Compound	Space group	Method	Imaginary part of the interband dielectric function at 3 eV	Imaginary part of the interband dielectric function at 5 eV
LiAcPt2In	I-4m2, tetragonal	r²SCAN	12	5.3